| crystal | space group | expt. | theory | remark | bulk modulus [GPa] |
|---|---|---|---|---|---|
| C5H8S2 | P21/c | - | r2SCAN+rVV10 | - | 13 |
| Ba2Zn2Ge | C2/m | - | DFT (r2SCAN) | - | 30 |
| LiIrF6 | R-3 | - | DFT (r2SCAN) | - | 21 |
| Co3Ga2 | P4/mmm | - | DFT (r2SCAN) | doubtful | 180 |
| Pd7PtIn2Al2 | Pmm2 | - | r2SCAN+rVV10 | - | 174 |
| MgSiO3 | Pbca | bulk modulus = 104 GPa (enstatite, adiabatic) | DFT (r2SCAN) | - | 109 |
| LiC5H3O4N2·H2O | P1 | - | r2SCAN+rVV10 | - | 29 |
| Cs3Nb2I9 | P63/mmc | - | r2SCAN+rVV10 | - | 15 |